Simulation summary

Q: What does DFT (r2SCAN) give for SrGa$_{2}$(SeO$_{3}$)$_{4}$ (#2)?
A: The volume is 13.8 Å³/atom.

Q: What does hybrid DFT (HSE06) give for wolframite-type NiMoO4 (P2/c) (-3% biaxial strain in the (001) plane, other dimensions held) (remark: not the ground state)?
A: The net moment is 0.33 μB/atom.

Q: What does DFT (r2SCAN) give for a-Si$_{0.73}$Y$_{0.22}$B$_{0.05}$O$_{x}$ (remark: a learned potential made the glass)?
A: The static dielectric constant is 5.919.

Task: estimate the r²SCAN with HSE06 band edges result for Er on Sn's site in Er3CuSnS7 (P63) (in the growth that favours it most) (remark: further charges may be stable).
Answer: formation energy with Fermi level at valence band top (charge 0) 2.12 eV and formation energy with Fermi level at valence band top (charge -1) 2.54 eV

Task: estimate the r²SCAN+rVV10 with HSE06 band edges result for an Al-for-Sn substitution in Ag$_{2}$SnTeS$_{2}$ (#44) (under the most favorable growth conditions for the defect).
Answer: formation energy with Fermi level in mid gap 0.72 eV

Q: What does hybrid DFT (HSE06) give for LaTaC2 (R-3m)?
A: The lowest optical phonon at the zone centre (negative if imaginary) is 99.50 cm⁻¹.

Q: What does r²SCAN+D3 give for rock-salt SrS (Fm-3m)?
A: The energy of formation is -2.51 eV/atom.
Experiment gives it a formation enthalpy of -108.3 kcal/mol, or -2.348 eV/atom (298 K).

Task: estimate the DFT (r2SCAN) result for Ca$_{3}$Ir$_{4}$Ge$_{4}$ (#217).
Answer: shear modulus 45.0 GPa, Young's modulus 121 GPa, Poisson ratio 0.35, density 8.99 g/cm³, hydrostatic bulk modulus 132 GPa and universal anisotropy index 0.00

Q: What does r²SCAN+rVV10 give for SrSn$_{3}$I$_{8}$ (#166)?
A: The volume is 42.1 Å³/atom.

Q: What does DFT (r2SCAN) give for Ag4SbS5 (I4/m)?
A: The resistivity times mean free path along worst axis is 34.7 ×10⁻¹⁶ Ω m².

Q: What does DFT (r2SCAN) give for RuCu$_{3}$Al$_{3}$ (#160)?
A: The lattice constant a is 2.761 Å, the lattice constant c is 42.51 Å, the density is 6.614 g/cm³, the mean distance to the nearest neighbour is 2.562 Å, the shortest distance from Ru to its first shell of neighbours is 2.565 Å and the longest distance from Ru to its first shell of neighbours is 2.761 Å.

Q: What does DFT (LDA) give for CoIn$_{8}$ (#189) (remark: doubtful: it includes the strain energy of another functional's geometry)?
A: The energy of formation is 0.02 eV/atom.

Task: estimate the DFT (PBEsol) result for Mg$_{2}$CdPbSeTe$_{3}$ (#6).
Answer: mean electron mass 0.25 m_e

Task: estimate the DFT (r2SCAN) result for Hf$_{2}$V$_{3}$Ni (#166).
Answer: resistivity times mean free path along worst axis 17.8 ×10⁻¹⁶ Ω m²

Q: What does HSE06, corrected for spin-orbit coupling give for Bi$_{3}$O$_{4}$Cl (#15)?
A: The theoretical least direct gap is 3.44 eV.

Task: estimate the r²SCAN shifted to the HSE06 gap + spin-orbit coupling result for tetragonal BiAl₂S₄ (bismuth aluminum sulfide) (P4/nnc).
Answer: refractive index at long wavelengths 2.51, electronic permittivity 6.30, refractive index at 589 nm 2.80, birefringence at long wavelengths 0.097, birefringence at 589 nm 0.030 and onset of direct absorption at 1 per μm 2.48 eV